Simulation summary

compound, symmetry, theory, result
Cd4AsSe2I, I-4, HSE06, unit cell volume 501.5 Å³; number of atoms in the cell 16
orthorhombic Au2GaAlO4, "Pnnm, orthorhombic", r2SCAN, cell volume V 185.2 Å³; number of atoms in the cell 16